Calculated properties

Within r2SCAN+SOC, Br4 Cs1 In2 Na1 (space group P2/m, #10) is found to have a unit cell volume of 301.5 Å³ and a number of formula units Z of 1.

Within PBE+D3(BJ), S3 Sb4 Te3 (space group Cm, #8) is found to have a unit cell volume of 547.6 Å³ and a number of formula units Z of 2.

CdZn2Se3 (space group P3m1) was studied in HISS, where its cell volume equals 147.3 Å³, its number of atoms in the cell equals 6 and its volume per atom equals 24.55 Å³.

Within PET-MAD-S 1.6 (machine-learned potential), Ag1 Cu1 Nb2 (space group P4mm, #99) is found to have a cell volume (Z = 1) of 65.97 Å³ and a volume per atom of 16.49 Å³.

Within r²SCAN, Br1 K1 O3 (space group R3m, #160) is found to have a cell volume (hexagonal axes, Z = 3) of 253.5 Å³.

C1 N2 Nb2 Ti2 (space group Imm2, #44) was studied in PET-MAD-S 1.6 (machine-learned potential), where its cell volume (14 atoms) equals 162.5 Å³.

Within N12, La1 S1 Se1 (space group Cm, #8) is found to have a conventional cell volume of 325.7 Å³, a number of formula units Z of 4 and a volume per atom of 27.14 Å³.

Cd1 S4 Te1 Zn4 (space group I4/m, #87) was studied in r²SCAN, where its unit cell volume equals 373.8 Å³ and its number of atoms in the cell equals 20.

Cd1 O6 Pt1 Sn2 (space group Cmmm, #65) was studied in BLYP, where its volume of the conventional unit cell equals 278.6 Å³, its number of formula units Z equals 2 and its volume per atom equals 13.93 Å³.

N1 Ta1 Ti3 (space group Pm-3m, #221) was studied in GGA-PBEsol, where its unit cell volume equals 70.34 Å³ and its number of atoms in the cell equals 5.

Y4ZrN5 (space group C2/m) was studied in r²SCAN, where its unit cell volume (Z = 2) equals 279.8 Å³.

Within PBE+U, Ca1 Mn4 O9 (space group P4/n, #85) is found to have a volume of the unit cell of 356.4 Å³, a number of formula units Z of 2 and a volume per atom of 12.73 Å³.